Computed values

Formula	Symmetry	Functional	Poisson's ratio (Voigt–Reuss–Hill average)	Longitudinal sound velocity v_l (polycrystalline) [km s⁻¹]	Transverse acoustic velocity v_T in polycrystalline form [km s⁻¹]	θ_D^el [K]
AlPtLa2	Amm2, no. 38	GGA-PBEsol	0.446	3.044	0.952	109.1